Simulation summary

r2SCAN gives CoBC4N4 (P4_2/mmc) a total spin moment per formula unit of 0.00 μB.
r2SCAN gives Ni3Ge2Si (P6_3/mmc) a magnetic moment per formula unit of 0.00 μB.